{"compound": "La2AgAlS5", "space_group": "Cmc21, #36", "method": "DFT (r2SCAN)", "powder d [pm/V]": 5.50, "largest d with pump and harmonic polarised alike [pm/V]": 9.89, "Miller ratio [pm/V]": 0.026}
{"compound": "Sr3Al3Ge2SbO14", "space_group": "P321, #150", "method": "DFT (r2SCAN)", "powder d [pm/V]": 0.79, "largest d with pump and harmonic polarised alike [pm/V]": 1.14, "Miller ratio [pm/V]": 0.091}